Task: estimate the r2SCAN + spin-orbit coupling result for holes in SrCaMg2Sn2 (P3m1) (remark: The undoped crystal's own electrons and holes change the coefficient by 10 μV/K or more up to 10²⁰ per cm³ at 300 K, up to 10²⁰ at 600 K and up to 10²⁰ at 900 K, and the second set's often at heavier doping and lower temperature too. Those values, of which some even have their sign reversed, hang on the overlap, and on giving electrons and holes the same relaxation time. r2SCAN can close a real gap. HSE06 gives these bands no gap).
Answer: highest power factor over relaxation time (300 K) 2.2 ×10¹⁰ W/(m K² s), highest power factor over relaxation time (600 K) 8.0 ×10¹⁰ W/(m K² s) and highest power factor over relaxation time (900 K) 15 ×10¹⁰ W/(m K² s)

Task: estimate the HSE06 + spin-orbit coupling result for conduction electrons in L-Mg<sub>2</sub>NF.
Answer: highest power factor over relaxation time (300 K) 2.3 ×10¹⁰ W/(m K² s), highest power factor over relaxation time (600 K) 6.4 ×10¹⁰ W/(m K² s) and highest power factor over relaxation time (900 K) 11 ×10¹⁰ W/(m K² s)

Q: What does r2SCAN + spin-orbit coupling give for electrons in LaTaO4 (Pbca)?
A: The highest power factor over relaxation time (300 K) is 11 ×10¹⁰ W/(m K² s), the highest power factor over relaxation time (600 K) is 21 ×10¹⁰ W/(m K² s) and the highest power factor over relaxation time (900 K) is 30 ×10¹⁰ W/(m K² s).

Task: estimate the r2SCAN + spin-orbit coupling result for conduction electrons in Rb<sub>2</sub>SnI<sub>6</sub> (rubidium tin iodide) (Fm-3m) (remark: The undoped crystal's own electrons and holes change the coefficient by 10 μV/K or more up to 10¹⁸ per cm³ at 300 K, up to 10¹⁹ at 600 K and up to 10¹⁹ at 900 K, and the second set's often at heavier doping and lower temperature too. Those values hang on the gap, and on giving electrons and holes the same relaxation time. r2SCAN usually makes a gap too narrow. HSE06 gives these bands a gap of 0.56 eV).
Answer: highest power factor over relaxation time (300 K) 1.9 ×10¹⁰ W/(m K² s), highest power factor over relaxation time (600 K) 5.1 ×10¹⁰ W/(m K² s) and highest power factor over relaxation time (900 K) 8.9 ×10¹⁰ W/(m K² s)

Q: What does r2SCAN + spin-orbit coupling give for valence-band holes in LiAlP<sub>2</sub>S<sub>6</sub> (C2/c)?
A: The highest power factor over relaxation time (300 K) is 9.9 ×10¹⁰ W/(m K² s), the highest power factor over relaxation time (600 K) is 18 ×10¹⁰ W/(m K² s) and the highest power factor over relaxation time (900 K) is 23 ×10¹⁰ W/(m K² s).

Q: What does r2SCAN + spin-orbit coupling give for conduction electrons in GaNbO<sub>4</sub> (gallium niobium oxide) (C2/m)?
A: The highest power factor over relaxation time (300 K) is 14 ×10¹⁰ W/(m K² s), the highest power factor over relaxation time (600 K) is 33 ×10¹⁰ W/(m K² s) and the highest power factor over relaxation time (900 K) is 45 ×10¹⁰ W/(m K² s).

Q: What does r2SCAN + spin-orbit coupling give for electrons in InSb2S4F (C2/m)?
A: The highest power factor over relaxation time (300 K) is 4.4 ×10¹⁰ W/(m K² s), the highest power factor over relaxation time (600 K) is 11 ×10¹⁰ W/(m K² s) and the highest power factor over relaxation time (900 K) is 18 ×10¹⁰ W/(m K² s).

Task: estimate the HSE06 + spin-orbit coupling result for electrons in Sr2BiSbO6 (C2/m).
Answer: highest power factor over relaxation time (300 K) 8.9 ×10¹⁰ W/(m K² s), highest power factor over relaxation time (600 K) 28 ×10¹⁰ W/(m K² s) and highest power factor over relaxation time (900 K) 45 ×10¹⁰ W/(m K² s)

Task: estimate the r2SCAN + spin-orbit coupling result for conduction electrons in AgPSe<sub>3</sub> (C2/m) (remark: The undoped crystal's own electrons and holes change the coefficient by 10 μV/K or more up to 10¹⁹ per cm³ at 900 K, and the second set's often at heavier doping and lower temperature too. Those values hang on the gap, and on giving electrons and holes the same relaxation time. r2SCAN usually makes a gap too narrow. HSE06 gives these bands a gap of 1.53 eV).
Answer: highest power factor over relaxation time (300 K) 18 ×10¹⁰ W/(m K² s), highest power factor over relaxation time (600 K) 39 ×10¹⁰ W/(m K² s) and highest power factor over relaxation time (900 K) 49 ×10¹⁰ W/(m K² s)

Q: What does HSE06 + spin-orbit coupling give for conduction electrons in CaLaAl<sub>3</sub>O<sub>7</sub> (calcium lanthanum aluminum oxide) (P2<sub>1</sub>)?
A: The highest power factor over relaxation time (300 K) is 3.0 ×10¹⁰ W/(m K² s), the highest power factor over relaxation time (600 K) is 7.8 ×10¹⁰ W/(m K² s) and the highest power factor over relaxation time (900 K) is 13 ×10¹⁰ W/(m K² s).

Task: estimate the HSE06 + spin-orbit coupling result for valence-band holes in SrBi<sub>6</sub>O<sub>4</sub>(PO<sub>4</sub>)<sub>4</sub> (P-1) (remark: The holes are so heavy that they may hop rather than move in bands, which the calculation assumes).
Answer: highest power factor over relaxation time (300 K) 8.9 ×10¹⁰ W/(m K² s) and highest power factor over relaxation time (600 K) 11 ×10¹⁰ W/(m K² s)

Q: What does HSE06 + spin-orbit coupling give for valence-band holes in Cs<sub>2</sub>PdF<sub>6</sub> (cesium palladium fluoride) (Fm-3m) (remark: The holes are so heavy that they may hop rather than move in bands, which the calculation assumes)?
A: The highest power factor over relaxation time (300 K) is 3.6 ×10¹⁰ W/(m K² s), the highest power factor over relaxation time (600 K) is 6.6 ×10¹⁰ W/(m K² s) and the highest power factor over relaxation time (900 K) is 7.2 ×10¹⁰ W/(m K² s).

Task: estimate the HSE06 + spin-orbit coupling result for conduction electrons in MgBeTe<sub>2</sub> (magnesium beryllium telluride) (Pmn2<sub>1</sub>).
Answer: highest power factor over relaxation time (300 K) 6.0 ×10¹⁰ W/(m K² s), highest power factor over relaxation time (600 K) 20 ×10¹⁰ W/(m K² s) and highest power factor over relaxation time (900 K) 39 ×10¹⁰ W/(m K² s)

Q: What does r2SCAN + spin-orbit coupling give for valence-band holes in Ba<sub>3</sub>La<sub>4</sub>O<sub>9</sub> (barium lanthanum oxide) (R3)?
A: The highest power factor over relaxation time (300 K) is 9.4 ×10¹⁰ W/(m K² s) and the highest power factor over relaxation time (600 K) is 12 ×10¹⁰ W/(m K² s).

Q: What does HSE06 + spin-orbit coupling give for electrons in Ca3MoO6 (P21/c)?
A: The highest power factor over relaxation time (with a coefficient of at least 100 microvolt per K, 300 K) is 13 ×10¹⁰ W/(m K² s).

Task: estimate the r2SCAN + spin-orbit coupling result for electrons in Li2ZnSnS4 (Pc).
Answer: highest power factor over relaxation time (300 K) 8.5 ×10¹⁰ W/(m K² s), highest power factor over relaxation time (600 K) 20 ×10¹⁰ W/(m K² s) and highest power factor over relaxation time (900 K) 27 ×10¹⁰ W/(m K² s)

Q: What does HSE06 + spin-orbit coupling give for electrons in Ba2NBr (R-3m)?
A: The highest power factor over relaxation time (300 K) is 11 ×10¹⁰ W/(m K² s), the highest power factor over relaxation time (600 K) is 31 ×10¹⁰ W/(m K² s) and the highest power factor over relaxation time (900 K) is 55 ×10¹⁰ W/(m K² s).

Task: estimate the HSE06 + spin-orbit coupling result for valence-band holes in SbS<sub>2</sub> (C2/m).
Answer: highest power factor over relaxation time (300 K) 29 ×10¹⁰ W/(m K² s), highest power factor over relaxation time (600 K) 63 ×10¹⁰ W/(m K² s) and highest power factor over relaxation time (900 K) 82 ×10¹⁰ W/(m K² s)

Q: What does HSE06 + spin-orbit coupling give for conduction electrons in hexagonal YGaO<sub>3</sub> (P6<sub>3</sub>cm)?
A: The highest power factor over relaxation time (300 K) is 2.5 ×10¹⁰ W/(m K² s), the highest power factor over relaxation time (600 K) is 7.2 ×10¹⁰ W/(m K² s) and the highest power factor over relaxation time (900 K) is 14 ×10¹⁰ W/(m K² s).

Q: What does r2SCAN + spin-orbit coupling give for valence-band holes in hexagonal-diamond Ge (P6<sub>3</sub>/mmc) (remark: The undoped crystal's own electrons and holes change the coefficient by 10 μV/K or more up to 10¹⁹ per cm³ at 300 K, up to 10¹⁹ at 600 K and up to 10²⁰ at 900 K, and the second set's often at heavier doping and lower temperature too. Those values, of which some even have their sign reversed, hang on the gap, and on giving electrons and holes the same relaxation time. r2SCAN can close a real gap. HSE06 gives these bands a gap of 0.29 eV)?
A: The highest power factor over relaxation time (300 K) is 3.0 ×10¹⁰ W/(m K² s), the highest power factor over relaxation time (600 K) is 11 ×10¹⁰ W/(m K² s) and the highest power factor over relaxation time (900 K) is 24 ×10¹⁰ W/(m K² s).

Task: estimate the r2SCAN + spin-orbit coupling result for electrons in YAg2ScO4 (P-3m1).
Answer: highest power factor over relaxation time (300 K) 4.1 ×10¹⁰ W/(m K² s) and highest power factor over relaxation time (600 K) 10 ×10¹⁰ W/(m K² s)

Q: What does r2SCAN + spin-orbit coupling give for holes in ZnPd2PtO6 (Cmmm) (remark: The undoped crystal's own electrons and holes change the coefficient by 10 μV/K or more up to 10²⁰ per cm³ at 300 K, up to 10²¹ at 600 K and up to 10²¹ at 900 K, and the second set's often at heavier doping and lower temperature too. Those values hang on the overlap, and on giving electrons and holes the same relaxation time. r2SCAN can close a real gap)?
A: The highest power factor over relaxation time (300 K) is 26 ×10¹⁰ W/(m K² s), the highest power factor over relaxation time (600 K) is 36 ×10¹⁰ W/(m K² s) and the highest power factor over relaxation time (900 K) is 36 ×10¹⁰ W/(m K² s).

Q: What does r2SCAN + spin-orbit coupling give for conduction electrons in RbBF<sub>4</sub> (Pnma)?
A: The highest power factor over relaxation time (600 K) is 8.8 ×10¹⁰ W/(m K² s) and the highest power factor over relaxation time (900 K) is 16 ×10¹⁰ W/(m K² s).

Task: estimate the HSE06 + spin-orbit coupling result for valence-band holes in fluorite CaF<sub>2</sub>.
Answer: highest power factor over relaxation time (300 K) 39 ×10¹⁰ W/(m K² s), highest power factor over relaxation time (600 K) 78 ×10¹⁰ W/(m K² s) and highest power factor over relaxation time (900 K) 100 ×10¹⁰ W/(m K² s)